Computed values

[DFT (r2SCAN)] InTaN [I4/mmm, #139]: cell volume V (Z = 4) = 183.7 Å³
[DFT (PBEsol)] CdBe3Se2Te2 [R3m, #160]: unit cell volume (hexagonal axes) = 529.7 Å³, number of formula units Z = 3, volume per atom = 22.07 Å³
[DFT (LDA)] Pt4Sb [I4/m]: unit cell volume (Z = 2) = 159.6 Å³
[DFT (r2SCAN)] Mn3CuSi4 [R3, #146]: unit cell volume (hexagonal axes, 24 atoms) = 277.4 Å³, volume per atom = 11.56 Å³
[DFT (PBEsol)] Sr2AsBr [R-3m, #166]: volume of the unit cell (hexagonal axes, Z = 3) = 383.1 Å³
[DFT (r2SCAN)] Li6Zn2Ta5Sb5O30 [P1, #1]: volume of the unit cell (Z = 1) = 526.1 Å³, volume per atom = 10.96 Å³
[r2SCAN+rVV10] Ta2Mo2O11 [R-3m]: unit cell volume (hexagonal axes, Z = 3) = 686.2 Å³
[DFT (PBEsol)] FeZn2Ga6 [P-62m]: unit cell volume (9 atoms) = 138.0 Å³
[r2SCAN+U] KCa3CeV3O13 [P-1]: volume of the conventional unit cell = 585.9 Å³, number of atoms in the cell = 42, volume per atom = 13.95 Å³
[r2SCAN+U] MgZnFe2Ti2(PO4)6 [R3, #146]: unit cell volume (hexagonal axes) = 1299 Å³, number of formula units Z = 3
[r2SCAN+rVV10] Ta2Nb2Cr6CoNi [P2/m]: volume of the unit cell = 159.2 Å³, number of atoms in the cell = 12
[DFT (r2SCAN)] cubic Ag2O [Pn-3m]: unit cell volume = 107.6 Å³, number of formula units Z = 2
[PET-MAD-S 1.6 (machine-learned potential)] PdSi2 [C2/m, #12]: unit cell volume (12 atoms) = 188.5 Å³, volume per atom = 15.71 Å³
[PET-MAD-S 1.6 (machine-learned potential)] CsAuF5 [C2/m, #12]: unit cell volume (14 atoms) = 253.2 Å³
[DFT (r2SCAN)] SnGeAs2 [I-42d]: unit cell volume = 410.1 Å³, number of atoms in the cell = 16
[DFT (PBEsol)] RbVOCl4 [C2, #5]: unit cell volume (Z = 2) = 351.0 Å³, volume per atom = 25.07 Å³
[DFT (r2SCAN)] KBiHf2O6 [Pmm2]: unit cell volume (Z = 1) = 139.9 Å³
[DFT (r2SCAN)] CaAs2P [P-1, #2]: unit cell volume (Z = 2) = 179.4 Å³, volume per atom = 22.42 Å³
[PET-OMAD-S (machine-learned potential)] MgZr4In5 [P4/mmm, #123]: unit cell volume = 213.4 Å³, number of formula units Z = 1, volume per atom = 21.34 Å³
[PET-OMAD-S (machine-learned potential)] Cu4I3Cl [P-43m]: unit cell volume (8 atoms) = 194.6 Å³
[r2SCAN+rVV10] AgGaSn2Bi4 [R3m]: volume of the conventional unit cell (hexagonal axes, Z = 6) = 1457 Å³
[SOGGA11] beta-Nb2C [P-31m]: conventional cell volume (9 atoms) = 126.1 Å³, volume per atom = 14.01 Å³
[r2SCAN+rVV10] K2PuO2Cl4 [C2/m, #12]: conventional cell volume = 433.3 Å³, number of formula units Z = 2
[vdW-DF-C09] NiRu3Si8 [Pm-3m]: volume of the conventional unit cell (Z = 1) = 177.0 Å³
[DFT (r2SCAN)] ordered Rb0.75K0.25Te [P-6m2, #187]: conventional cell volume (8 atoms) = 376.6 Å³
[DFT (r2SCAN)] La8RhPt5 [I-4, #82]: conventional cell volume (28 atoms) = 760.5 Å³
[DFT (r2SCAN)] Hf3MnAl3Si2 [P-62m, #189]: cell volume (Z = 1) = 146.2 Å³
[r2SCAN+rVV10] B4Se3S3 [P63/m, #176]: cell volume V = 460.6 Å³, number of formula units Z = 2
[r2SCAN+SOC] Ag2GeSTe2 [P3m1, #156]: volume of the conventional unit cell = 136.9 Å³, number of atoms in the cell = 6
[DFT (LDA)] Ba2Cu3O5 [Cmmm]: cell volume V = 286.2 Å³, number of atoms in the cell = 20, volume per atom = 14.31 Å³
[DFT (PBE)] FeBiAsS [P4/nmm]: conventional cell volume (8 atoms) = 171.5 Å³
[RPBE] AgAu2In [F-43m]: unit cell volume (Z = 4) = 316.2 Å³